DFT results

| Compound | Space group | Method | Reflectance (450 nm) [%] | Reflectance (550 nm) [%] | Reflectance (633 nm) [%] | Reflectance (650 nm) [%] |
|---|---|---|---|---|---|---|
| Ta2RhPd | I4/mmm | r²SCAN | 54 | 65 | 63 | 63 |
| HfCoZn3 | P21/m | r²SCAN | 57 | 57 | 58 | 59 |
| Sr4Pd2Bi5 | P2/m | r²SCAN+rVV10 | 50 | 46 | 46 | 46 |
| Ba6NiPt2 | C2/m | r²SCAN+rVV10 | 34 | 43 | 43 | 45 |
| CaAuZnGa2 | Imm2 | r²SCAN | 55 | 63 | 58 | 56 |
| Sc3Co | Immm | r²SCAN | 50 | 48 | 50 | 51 |
| MnPt5Sb | P4/mmm | r²SCAN | 64 | 65 | 64 | 64 |
| EuGdSe2 | R-3m | r²SCAN+rVV10 | 10 | 17 | 36 | 37 |
| La2Pd3CuP4 | P-4m2 | r²SCAN | 44 | 43 | 38 | 37 |
| TiMnSn | P63/mmc | r²SCAN | 45 | 49 | 48 | 48 |
| Y2Pt4Al3Sn | P-4m2 | r²SCAN | 43 | 49 | 59 | 61 |
| SrY2Pt9 | R-3m | r²SCAN | 55 | 60 | 63 | 62 |